DFT results

1. Ru5Pt4 (I4/mmm), (001) surface, 5.7 Å film: DFT (LDA) (remark: doubtful: it includes the strain energy of another functional's geometry) surface energy 3.37 J/m2
2. (01-1) Mo6NaCl13 surface (P-1, No. 2), Na (out of NaCl) termination above Cl (out of NaCl) and Cl: r2SCAN+U+rVV10 surface energy 0.15 J/m2
3. Ta5Si3N (P63/mcm), (10-10) surface: DFT-r2SCAN surface energy 2.48 J/m2
4. (001) ZrCu2SSeTe surface (C2/m, No. 12), film thickness 21.1 Å: DFT-HSE06 surface energy 0.32 J/m2
5. (01-15) PtTe8 surface (R-3, No. 148): r2SCAN+rVV10 surface energy 0.37 J/m2
6. (0001) TaAlN2 surface (P6_3/mmc, No. 194): DFT-r2SCAN surface energy 3.09 J/m2
7. Pb6CdTeO10 (C2221), (011) surface, ending in 2 Pb (out of Pb2O2) over 2 O (out of Pb2O2) and PbO: DFT-r2SCAN surface energy 0.42 J/m2
8. Ni3AlSi2 (P6/mmm), (30-31) surface, no spin: DFT-r2SCAN surface energy 1.94 J/m2
9. (100) C6H8N4S surface (C2/c, No. 15): r2SCAN+rVV10 surface energy 0.15 J/m2
10. (101) AuBiCl6 surface (P-1, No. 2), Cl (out of 4 Cl) termination above Cl, Cl, 3 Cl (out of 4 Cl) and Cl: r2SCAN+rVV10 surface energy 0.24 J/m2
11. (101) Zn2Cd2TeSe3 surface (C2, No. 5): r2SCAN+rVV10 surface energy 0.47 J/m2
12. (010) α-RuP4 surface (P2_1/c, No. 14), film thickness 11.6 Å: PET-MAD-S 1.6 (machine-learned potential) surface energy 1.84 J/m2